DFT results

- orthorhombic BaF4Ge [#38]: r2SCAN+rVV10 cell volume V 211.3 Å³, number of atoms in the cell 12, volume per atom 17.61 Å³
- TiAuIn [Cmcm]: DFT-PBEsol cell volume 216.5 Å³, number of atoms in the cell 12
- rhombohedral B16Ca7GeO48Zr8 [#146]: PBE0 cell volume V (hexagonal axes) 2731 Å³, number of atoms in the cell 240
- Ga2Te3Se2 [C2/m]: SCAN+rVV10 cell volume 407.8 Å³, number of formula units Z 2, volume per atom 29.13 Å³
- triclinic Co2KO4Rb [#2]: PBE+U unit-cell volume 287.8 Å³, number of atoms in the cell 16
- cubic CN3Ti4 [#221]: DFT-r2SCAN conventional cell volume 76.95 Å³, number of formula units Z 1
- hexagonal La3Mg3Pd2Ru [#189]: N12 volume of the conventional unit cell (Z = 1) 207.9 Å³
- tetragonal FeIr9Mn2 [#123]: DFT-r2SCAN unit-cell volume (12 atoms) 166.7 Å³
- Ca3Y2Cu5O10 [P4/mmm]: DFT-r2SCAN volume of the unit cell (Z = 1) 236.2 Å³, volume per atom 11.81 Å³
- monoclinic MgO4SnZn2 [#8]: DFT-r2SCAN unit cell volume 208.8 Å³, number of atoms in the cell 16
- tetragonal O3SrTi [#99]: rev-vdW-DF2 cell volume (5 atoms) 60.14 Å³, volume per atom 12.03 Å³
- monoclinic AlAs3CsH5O12 [#9]: DFT-r2SCAN volume of the conventional unit cell (Z = 4) 1035 Å³
- orthorhombic AlBNSb [#25]: DFT-PBEsol cell volume V (Z = 1) 57.49 Å³
- orthorhombic CoNiRuTa [#47]: SOGGA conventional cell volume 50.27 Å³, number of atoms in the cell 4, volume per atom 12.57 Å³
- cubic Co4Si7Sn [#215]: DFT-r2SCAN cell volume V 160.2 Å³, number of atoms in the cell 12
- rhombohedral AgNO3 [#167]: CHGNet 0.3.0 (machine-learned potential) conventional cell volume (hexagonal axes) 311.1 Å³, number of formula units Z 6
- scheelite-type ScVO4 [I41/a]: WC cell volume (Z = 4) 247.3 Å³, volume per atom 10.30 Å³
- rock-salt CeSb: DFT-r2SCAN unit cell volume 271.7 Å³, number of atoms in the cell 8
- hexagonal CuHg [#187]: LAK unit-cell volume 38.43 Å³, number of formula units Z 1
- rhombohedral AlCu6Ir [#166]: SevenNet-l3i5 (machine-learned potential) unit cell volume (hexagonal axes, 24 atoms) 303.5 Å³
- monoclinic AlAuSi2 [#12]: DFT-r2SCAN unit-cell volume 2997 Å³, number of formula units Z 40
- cubic Cs2ILaO6 [#225]: DFT-PBE cell volume V 679.2 Å³, number of formula units Z 4
- monoclinic ClCoTe [#11]: vdW-DF2 conventional cell volume (Z = 2) 141.3 Å³, volume per atom 23.54 Å³
- Sc5Ge3 [P63/mcm]: vdW-DF-cx unit cell volume 313.6 Å³, number of atoms in the cell 16